With r²SCAN, we obtain for CoHfSn [P-62c, no. 190] (no spin) a volume of 17.1 Å³/atom.

With r2SCAN+SOC, we obtain for the (110) surface of Ti4AuZn [P4/mmm] (6.4 Å film) (remark: doubtful: it includes the strain energy of another functional's geometry) a surface energy of 2.10 J/m2.

With r2SCAN+U, we obtain for Ba3SrU2O9 [C2] a calculated band gap of 2.64 eV.

Calculations on LaN3Ta [Cm, no. 8] with HSE yield a calculated least direct gap of 1.45 eV and a calculated band gap with spin-orbit coupling of 1.27 eV.

Calculations on As2CaNi5 [Immm, no. 71] with r²SCAN yield a shear modulus of 58.2 GPa, a Young's modulus of 153 GPa, a Poisson ratio of 0.31, a density of 7.21 g/cm³, a hydrostatic bulk modulus of 135 GPa and a universal anisotropy index of 0.58.

Calculations on BiCu3Ni4O12 [Im-3] with r2SCAN+U yield a volume of 9.5 Å³/atom.

With RPA@r2SCAN, we obtain for B3W2 [Imm2, no. 44] a formation energy of -0.28 eV/atom.

Calculations on AgHfTiZr [P4mm, no. 99] with r²SCAN yield an electrons per atom (filled shells, Hf 5d) of 3.2, a band centre from the Fermi level (filled shells, Hf 5d) of -1.59 eV, an electrons per atom (filled shells, Zr 4d) of 3.3, a band centre from the Fermi level (filled shells, Zr 4d) of -1.36 eV, an electrons per atom (filled shells, Ti 3d) of 2.8 and a band centre from the Fermi level (filled shells, Ti 3d) of -1.21 eV.

With r2SCAN+rVV10 shifted to the HSE06 gap, we obtain for AuBi2Cs5 [R-3m, no. 166] a calculated onset above band gap of 0.57 eV, an onset of direct absorption at 10 per μm of 1.92 eV, a direct absorption at 589 nm of 23 per μm and an efficiency of an ideal solar cell 0.5 μm thick by direct absorption of 17.2 %.

Calculations on CoNPdSr2 [P4/mmm, no. 123] with LDA yield a calculated band gap of 0.00 eV.

With r²SCAN, we obtain for AgBr2Cl4Fr2Sb [I4/mmm, no. 139] a lowest optical phonon at the zone centre (negative if imaginary) of 24.77 cm⁻¹, a mean electronic relative permittivity of 4.409, a long-wavelength refractive index (mean over directions) of 2.100 and a birefringence (extraordinary less ordinary index) of 0.173.

With r²SCAN, we obtain for CaO6PdPt2 [Cmmm, no. 65] (at 600 K) a frequency below which heat is carried (50%) of 76 cm-1 and a frequency below which heat is carried (90%) of 187 cm-1.

With r²SCAN, we obtain for LaN2(20-1) [C2/c, no. 15] a work function of 2.26 eV.

Calculations on FeO5ScSr2 [Cmc2_1, no. 36] (at 300 K) with r2SCAN+U yield a median speed (heat carriers along the best direction) of 2.1 km/s and a median lifetime (heat carriers along the best direction) of 3.9 ps.

Calculations on VTc4Si3 [I4/mcm] (spin-orbit: if heavy) with r²SCAN yield a logarithmic mean energy of the phonons that couple in r2SCAN, with any correction for spin-orbit coupling of 16.1 meV, a London penetration depth without defects in r2SCAN, with any correction for spin-orbit coupling of 103 nm, a coherence length without defects in r2SCAN, with any correction for spin-orbit coupling of 5 nm, a spread of the superconducting gap over the Fermi surface in r2SCAN, with any correction for spin-orbit coupling of 39 % and a product of λ and the phonons' mean square energy in r2SCAN, with any correction for spin-orbit coupling of 569 meV².

With HSE06+SOC, we obtain for holes in MoP2O8 [P21212] (remark: The holes are so heavy that they may hop rather than move in bands, which the calculation assumes) a Seebeck coefficient at 900 K (doping 1e+18 per cm³) of 825 μV/K, a Seebeck coefficient at 900 K (doping 1e+19 per cm³) of 627 μV/K, a Seebeck coefficient at 900 K (doping 1e+20 per cm³) of 429 μV/K and a Seebeck coefficient at 900 K (doping 1e+21 per cm³) of 227 μV/K.